First-principles data

r2SCAN+U shifted to the HSE06 gap run on NaFe(SeO3)2 (space group Pnma) finished: n (E ∥ a, λ = 589 nm) = 1.94, refractive index along the b axis at 589 nm = 2.08, refractive index n in the crystallographic c direction at λ = 589 nm = 2.02
r2SCAN+rVV10 shifted to the HSE06 gap run on NpSrRb2Te4 (space group P2/m) finished: RI at 589 nm (31° from the c axis) = 2.37, n(589 nm) at 48° from the a axis = 2.42, refractive index along the b axis at 589 nm = 2.79
r2SCAN+rVV10 shifted to the HSE06 gap run on AgLa3GeTe7 (space group P6_3) finished: refractive index perpendicular to the c axis at 589 nm = 3.80, refractive index n in the crystallographic c direction at λ = 589 nm = 3.75
r2SCAN+rVV10 shifted to the HSE06 gap run on Pu2YCs3Se6 (space group C2/m) finished: refractive index n for 589 nm light polarised almost normal to the a–b plane = 2.20, n(589 nm) at 3° from the a axis = 2.37, refractive index along the b axis at 589 nm = 2.40
r2SCAN shifted to the HSE06 gap run on ZrAl2Ba3O8 (space group P-3m1) finished: refractive index perpendicular to the c axis at 589 nm = 1.89, refractive index n in the crystallographic c direction at λ = 589 nm = 1.93
r2SCAN shifted to the HSE06 gap run on K2CrTe3O12 (space group C2/m) finished: refractive index n for 589 nm light polarised almost normal to the a–b plane = 1.88, refractive index along the b axis at 589 nm = 1.97, n(589 nm) at 3° from the a axis = 2.13
r2SCAN+rVV10 shifted to the HSE06 gap run on NpLa3Rb4Se8 (space group R-3m) finished: refractive index perpendicular to the c axis at 589 nm = 2.55, refractive index n in the crystallographic c direction at λ = 589 nm = 2.22
r2SCAN+rVV10 shifted to the HSE06 gap run on NpLiNa2Br6 (space group R3) finished: refractive index perpendicular to the c axis at 589 nm = 1.76, refractive index n in the crystallographic c direction at λ = 589 nm = 1.79
r2SCAN+rVV10 shifted to the HSE06 gap run on C11H9N5O8 (space group Cc) finished: n(589 nm) at 13° from the a axis = 1.69, RI at 589 nm (19° from the c axis) = 2.29, refractive index along the b axis at 589 nm = 2.32
r2SCAN shifted to the HSE06 gap run on Cu2Li3F7 (space group Cmc2_1) finished: n (E ∥ a, λ = 589 nm) = 1.49, refractive index along the b axis at 589 nm = 1.51, refractive index n in the crystallographic c direction at λ = 589 nm = 1.55
r2SCAN shifted to the HSE06 gap + SOC run on SrTlSbI6 (space group P312) finished: refractive index perpendicular to the c axis at 589 nm = 2.69, refractive index n in the crystallographic c direction at λ = 589 nm = 2.70
r2SCAN+rVV10 shifted to the HSE06 gap run on CdLaRbS3 (space group Cmcm) finished: n (E ∥ a, λ = 589 nm) = 2.31, refractive index along the b axis at 589 nm = 2.18, refractive index n in the crystallographic c direction at λ = 589 nm = 2.30
r2SCAN+rVV10 shifted to the HSE06 gap run on Ag2Rb3Cl5 (space group Immm) finished: n (E ∥ a, λ = 589 nm) = 1.74, refractive index along the b axis at 589 nm = 1.79, refractive index n in the crystallographic c direction at λ = 589 nm = 1.78
r2SCAN+U+rVV10 shifted to the HSE06 gap run on TlPbMnBr5 (space group C2/c) finished: refractive index n for 589 nm light polarised almost normal to the a–b plane = 2.06, n(589 nm) at 9° from the a axis = 2.08, refractive index along the b axis at 589 nm = 2.12
r2SCAN+rVV10 shifted to the HSE06 gap run on FrPrTe2 (space group R-3m) finished: refractive index perpendicular to the c axis at 589 nm = 2.88, refractive index n in the crystallographic c direction at λ = 589 nm = 2.69
r2SCAN+rVV10 shifted to the HSE06 gap run on TcCsH2Br8 (space group P-1) finished: n(589 nm) at 34° from the a axis = 2.19, RI (λ = 589 nm, close to the ac-plane normal) = 2.24, RI at 589 nm (49° from the c axis) = 2.74